Compound; Space group; Functional; r2SCAN first phonon gap ω_top/ω_bottom (no gap = 1); E_ZPE (r2SCAN) [meV per atom]; Harmonic vibrational entropy at 298 K from r2SCAN [J/(mol K)]
BaW₄O₁₂; Im3̄m, no. 229; r²SCAN, harmonic; 1; 69.2; 309